C3SbY2 (C2/m, no. 12), no spin; r²SCAN+rVV10; crystal density 5.12 g/cm3; cohesive energy 6.34 eV atom⁻¹; density of states at the Fermi energy 0.259 per eV per atom
Bi3O2Sr7 (I4/mmm, no. 139); r2SCAN meta-GGA; crystal density 5.82 g/cm3; energy relative to competing phases 59 meV atom⁻¹; cohesive energy 3.78 eV atom⁻¹; density of states at the Fermi energy 0.34 per eV per atom